Simulation summary

| Formula | Space group | System | Functional | Result |
|---|---|---|---|---|
| Cd3MgSeTe3 | #156 | +1.5% uniaxial strain along [11-20] | hybrid DFT (HSE06) | mean transverse strain -0.505 % |
| ZrNBr on HfSeS | - | - | HSE06 with r2SCAN's spin-orbit shift | computed lower sheet's gap 1.41 eV; computed upper sheet's gap 2.58 eV |
| ZnGeTeO6 | #149 | - | r2SCANh | computed least direct gap 4.02 eV; computed band gap with spin-orbit coupling 3.82 eV; density 6.25 g/cm³; energy above competing phases 9 meV/atom |
| Os4Ho3Si13 | #223 | - | DFT (r2SCAN) | interband ε2 (0.5 eV) 35; interband ε2 (0.75 eV) 26; interband ε2 (1 eV) 19; interband ε2 (1.25 eV) 15; interband ε2 (1.5 eV) 12; interband ε2 (2 eV) 19 |
| Sr4GeSiB4O14 | #1 | - | DFT (r2SCAN) | computed band gap 5.26 eV |
| PtNi8W2 | #12 | - | DFT (r2SCAN) | elastic constant (C11) 417 GPa; elastic constant (C12) 212 GPa; elastic constant (C13) 139 GPa; elastic constant (C22) 344 GPa; elastic constant (C23) 200 GPa; elastic constant (C33) 387 GPa |
| CaCuSeF | P4/nmm | - | DFT (r2SCAN) | electron effective mass 0.31 electron masses |
| ZnCu2Pd5Y2 | #127 | - | DFT (r2SCAN) | electrons per atom (filled shells, Zn 3d) 10; band centre from the Fermi level (filled shells, Zn 3d) -7.13 eV |